DFT results

Q: What does PBEsol give for YIn2GaN4 (P3m1)?
A: The wavenumber of the lowest-lying optical phonon at the Brillouin zone centre (negative if imaginary) is 56.91 1/cm.